First-principles data

Task: estimate the r²SCAN+rVV10 result for Au2Ir2Te5 (space group C2/m).
Answer: unit-cell volume (36 atoms) 861.5 Å³

Task: estimate the r2SCAN result for Ca2Ni14B (space group P4_2/mnm).
Answer: volume of the conventional unit cell 834.4 Å³, number of formula units Z 4 and volume per atom 12.27 Å³